| crystal | symmetry | case | theory | theoretical VBM–CBM gap [eV] |
|---|---|---|---|---|
| CaCl6CsSb | P312 | (0001)-plane biaxial strain: +1%, cell clamped out of plane | DD-r2SCANH | 6.01 |